Computed values

- La₃TiAl₂O₉ (#164), at 6 GPa: PBEsol+DMFT maximum PM-phase persistent d-shell moment 0.893 μ_B, maximum instantaneous local moment of a d shell 1.363 μ_B
- SrFeRuGe₂ (#119): r2SCAN meta-GGA optical dielectric constant (real part, 633 nm) 5.6, optical dielectric constant (imaginary part, 633 nm) 16
- CrSb₂S₆ (#12): r²SCAN+rVV10 magnetic moment 0.00 μB per atom
- Sc₂MnIr₅B₂ (#127), 193Ir Mössbauer spectrum: r2SCAN meta-GGA average isomer shift relative to Ir metal 0.14 mm/s
- Li₄AgCrCl₈ (#65): r²SCAN+U calculated band-gap energy 1.72 eV
- Mg₃GaAs₃ (#62): HSE06 hybrid DFT calculated lowest direct bandgap 0.88 eV, calculated SOC-corrected band gap 0.86 eV
- Zr₄IrPt (#124): r2SCAN meta-GGA bulk elastic modulus 142 GPa
- ScTiIrCu (F-43m): r2SCAN meta-GGA plasma energy ħω_p 3.57 eV, rms band velocity at the Fermi level 2.94 ×10⁵ m/s, resistivity–mean free path product (ρλ) 11.6 ×10⁻¹⁶ Ω m²
- RhAs3 (Im-3), holes: HSE06 + SOC Seebeck coefficient (1e+18 cm⁻³ doping, 900 K) 52 uV/K, Seebeck coefficient (1e+19 cm⁻³ doping, 900 K) 72 uV/K
- CsBiCdCl₆ (#149): r²SCAN+rVV10 shifted to the HSE06 gap ordinary index n_o at 589 nm (E ⊥ c) 1.83, refractive index along the c axis at 589 nm 1.81
- FePdAgAu (P4mm): r2SCAN meta-GGA Fe–Pd nearest-neighbor distance 2.62 angstrom, Fe–Au nearest-neighbor distance 2.74 angstrom, distance between nearest silver atoms 2.82 angstrom
- ZrTaRu₂ (#123): HSE06 hybrid DFT electronic DOS in a window of about ±0.2 eV centered on the Fermi energy 0.578 states/eV per atom, ⟨v_F⟩ 4.604 10⁵ m/s, Voigt–Reuss–Hill shear modulus 92.93 GPa, VRH-averaged elastic modulus E 245.1 GPa, elastic stiffness constant C11 437.3 GPa, elastic stiffness constant C12 109.8 GPa